When monoclinic MnMgBi$_{2}$Se$_{4}$Br$_{2}$ (space group #12) is calculated with r2SCAN+rVV10, the magnitude of the spin contribution to the manganese magnetic moment in the presence of SOC is 4.33 μ_B.